First-principles data

Crystal & Space group & Theory & Result \\
\hline
monoclinic AuY$_{4}$TeSe$_{2}$ & P2/m & r2SCAN+rVV10 & conventional cell volume (8 atoms) 205.0 Å³ \\
rhombohedral dicalcium nitride (Ca$_{2}$N) & R-3m & PET-OMAD-S (machine-learned potential) & conventional cell volume (hexagonal axes, Z = 3) 223.1 Å³; volume per atom 24.79 Å³ \\
orthorhombic SnCuAsS$_{4}$ & Imma & DFT (r2SCAN) & conventional cell volume 566.2 Å³; number of formula units Z 4; volume per atom 20.22 Å³ \\
K₂TiBr₄Cl₂ & #139 & PET-OMat-S (machine-learned potential) & conventional cell volume (18 atoms) 570.5 Å³ \\